Calculated properties

Ba2TiMnO6 in Fm-3m / HISS (remark: not the ground state) / computed bandgap energy: 3.0 eV
PdSeY₂ in R3̄m, (112̄0)-oriented surface, 7.9 Å film / PBEsol / computed bandgap energy: 0.0 eV
CHfTa in Pnma / r2SCAN / computed bandgap energy: 0.0 eV
BaCaSn2O6 in P4/mmm / DD-r2SCANH / computed bandgap energy: 4.1 eV
Cd₂Fe₂Mg₅S₁₀ in P3̄m1 / HSE06 / computed bandgap energy: 1.3 eV
Ag₂BaP₂Sr in P3̄m1, -2.4% biaxial strain in the (0001) plane / TPSS / computed bandgap energy: 0.0 eV
ZrGeS2Se2 in P-3m1 / TASK / computed bandgap energy: 0.5 eV
K2HgSe in Fm-3m / r2SCAN / computed bandgap energy: 2.2 eV
H₂LiNaS₂ in C2 / HSE06 / computed bandgap energy: 4.5 eV
Ba4Ni in Fdd2 / r2SCAN / computed bandgap energy: 0.0 eV
MgSeTeZn in Pmm2 / LAK / computed bandgap energy: 2.1 eV
Co₂Mo₃NiSi₃ in P3m1, +2% uniaxial strain along [1-100], other dimensions held / HISS / computed bandgap energy: 0.0 eV
BrCs₆ORb in P312 / HSE06 / computed bandgap energy: 0.0 eV
Cr₂Ga₆Zr₃ in Pmmn / PBEsol / computed bandgap energy: 0.0 eV
FeO₄S in Pnma / revPBE+D3 (remark: D3 may have made this false) / computed bandgap energy: 0.4 eV
W2MoCo2Ni7 in C2/m / r2SCAN / computed bandgap energy: 0.0 eV